Computed values

SbSeI (Pnma); optB86b-vdW; cell volume (Z = 4): 380.3 Å³
AlW₆SiC₄ (#187); DFT-PBEsol; cell volume (Z = 1): 145.2 Å³
NaCl-type zinc telluride; DFT-PBEsol; cell volume (8 atoms): 180.1 Å³; volume per atom: 22.51 Å³
lithium gallate (LiGaO₂) (#194); DFT (LDA); cell volume: 84.03 Å³; number of atoms in the cell: 8; volume per atom: 10.50 Å³